Q: What does r2SCAN meta-GGA give for F1 N2 Na2 (space group #12)?
A: The average distance from the Na site to its 8 nearest neighbors is 2.485 Å.